DFT results

## BaCO3·H2O (Ama2)
r²SCAN+rVV10 results
unit cell volume: 392.3 Å³
number of atoms in the cell: 32

## AcNi2Ge (R-3m)
r2SCAN meta-GGA results
unit cell volume (hexagonal axes): 229.2 Å³
number of formula units Z: 3
volume per atom: 19.10 Å³

## ThCo2GeAs (I4mm)
r2SCAN meta-GGA results
conventional cell volume (10 atoms): 165.9 Å³

## Na2MgFeH6 (P-3m1)
r2SCAN meta-GGA results
cell volume V (10 atoms): 112.6 Å³
volume per atom: 11.26 Å³

## Ag2LaZn3 (P6/mmm)
DFT (PBEsol) results
unit cell volume (Z = 1): 111.8 Å³

## MgIn3 (Pm-3m)
SCAN results
conventional cell volume (4 atoms): 95.02 Å³

## RbNaScCl5 (C2/c)
r²SCAN+rVV10 results
unit cell volume (32 atoms): 909.4 Å³

## Co5Ir3P4 (P-43m)
DFT (PBE) results
conventional cell volume: 152.2 Å³
number of formula units Z: 1